Computed values

Compound; Space group; System; Functional; Remark; Result
B2 InPd; -; Al at infinite dilution; DFT (r2SCAN); "it replaces In; with a chemical potential of -0.49 eV for the replaced atom"; solution energy relative to the elemental solute -0.97 eV
Y2IrO6; P21/c; -; DFT (r2SCAN); -; "convex hull distance ΔE_hull 38 meV per atom; atomisation energy per atom 6.07 eV atom⁻¹; calculated density 6.60 g/cm³; ΔHf (incl. SOC) -2.478 eV atom⁻¹"
MgLi4P2; P42/mnm; -; PET-OMAD-S (machine-learned potential); -; formation enthalpy -0.63 eV atom⁻¹
P₂S₇; P1̄, no. 2; -; r2SCAN+rVV10; -; "convex hull distance ΔE_hull 0.0 meV per atom; atomisation energy per atom 3.36 eV atom⁻¹; calculated density 2.22 g/cm³"
Zn₃Co₂Y₄; P2/m, no. 10; -; DFT (r2SCAN); -; "plasma energy ħω_p 3.06 eV; r.m.s. Fermi speed 3.57 ×10⁵ m/s; ρλ 20.9 ×10⁻¹⁶ Ω m²; lowest Drude plasma frequency 2.57 eV; Drude plasma energy (maximum over directions) 3.54 eV; product of resistivity and electron mean free path along the most favourable axis 16.6 ×10⁻¹⁶ Ω m²"
Ag₃PdSc₄; P4/mmm, no. 123; (100)-oriented surface, terminated by half a layer of Sc over PdAg₃; DFT (r2SCAN); -; surface formation energy 1.57 J m⁻²
BiIn₂Ni₂; P3m1, no. 156; -; DFT-PBEsol; -; lowest optical-branch frequency at the BZ center (negative for an imaginary mode) 47.19 cm-1
BiNaFr₂Br₆; Fm3̄m, no. 225; -; r2SCAN+rVV10; -; "convex hull distance ΔE_hull 1 meV per atom; calculated density 5.23 g/cm³; ΔHf (incl. SOC) -1.507 eV atom⁻¹"